First-principles data

PdAu3 (space group C2/m, no. 12); SevenNet-l3i5 (machine-learned potential); unit cell volume (16 atoms): 278.4 Å³; volume per atom: 17.40 Å³
TiTa3Si2 (space group Fmm2); DFT (r2SCAN); conventional cell volume: 380.1 Å³; number of atoms in the cell: 24
Pb2HfTiO6 (space group I4mm, no. 107); DFT-PBEsol; unit-cell volume: 261.9 Å³; number of formula units Z: 2
Mg3Hf2TiZr3Pd3 (space group Cmm2, no. 35); r2SCAN+SOC; cell volume V (24 atoms): 467.3 Å³
Cd3SeTe2 (space group I4/mmm, no. 139); DFT-PBEsol; conventional cell volume (12 atoms): 307.8 Å³; volume per atom: 25.65 Å³
Ni10SnSb (space group C2/m, no. 12); DFT (r2SCAN); conventional cell volume (Z = 2): 283.6 Å³
NaGeF2Br (space group P21/m); DFT-PBEsol (remark: doubtful: it relaxed to a cell whose proportions differ from the given one's by over 8%); cell volume (10 atoms): 186.7 Å³
rock-salt MgS; MACE-MPA-0 (machine-learned potential); unit cell volume (Z = 4): 141.8 Å³; volume per atom: 17.73 Å³
TeOSe (space group P21/m, no. 11); r2SCAN+D3(BJ); cell volume (6 atoms): 123.3 Å³
Hf3C2 (space group P-3m1, no. 164); DFT-PBEsol; unit-cell volume: 72.77 Å³; number of formula units Z: 1; volume per atom: 14.55 Å³
ZnSc2Se4 (space group Fd-3m, no. 227); r2SCAN+rVV10; volume of the unit cell: 1315 Å³; number of formula units Z: 8; volume per atom: 23.48 Å³
Ta2NbCo9 (space group P-3m1, no. 164); PET-OMat-S (machine-learned potential); cell volume: 144.5 Å³; number of formula units Z: 1
TaPt (space group P4/nmm, no. 129); DFT (r2SCAN); conventional cell volume (Z = 2): 66.81 Å³
Fe5Al4Si (space group C2/m, no. 12); DFT (r2SCAN); unit cell volume (20 atoms): 237.6 Å³; volume per atom: 11.88 Å³
Mg3MoO6 (space group R3, no. 146); DFT (r2SCAN); conventional cell volume (hexagonal axes): 312.6 Å³; number of atoms in the cell: 30
SnMgGe2N4 (space group Cm, no. 8); DFT (r2SCAN); unit cell volume: 215.0 Å³; number of atoms in the cell: 16; volume per atom: 13.44 Å³